DFT results

formula & space group & theory & result \\
\hline
GaTa3 & #223 & LDA & volume of the conventional unit cell (Z = 2) 131.4 Å³; volume per atom 16.43 Å³ \\
BN2Sb & #59 & rev-vdW-DF2 & volume of the unit cell 93.69 Å³; number of atoms in the cell 8; volume per atom 11.71 Å³ \\
AlCaIr3La & #187 & r2SCAN & cell volume (12 atoms) 221.2 Å³ \\
Cu5MoNbTi & #123 & PET-OMat-S (machine-learned potential) & unit cell volume (8 atoms) 109.8 Å³ \\
Sc2Ir2O7 & Fd-3m & r2SCAN & unit cell volume (Z = 8) 956.6 Å³ \\
BaO6SrZr2 & #123 & rSCAN & unit cell volume (10 atoms) 145.3 Å³ \\
NiSi & #59 & BLYP & volume of the unit cell 50.05 Å³; number of formula units Z 2 \\
F8IO2Sb & #14 & LDA & cell volume V (48 atoms) 571.7 Å³ \\
CaMn5O8 & C2 & PBE+U & cell volume (28 atoms) 346.6 Å³; volume per atom 12.38 Å³ \\
Pb3ZnSSe3 & Amm2 & r2SCAN & cell volume 448.3 Å³; number of formula units Z 2 \\
GdSnC & P4/nmm & MACE-MPA-0 (machine-learned potential) & conventional cell volume 127.7 Å³; number of formula units Z 2; volume per atom 21.29 Å³ \\
YScAl4 & F-43m & PBEsol & unit-cell volume 452.0 Å³; number of atoms in the cell 24 \\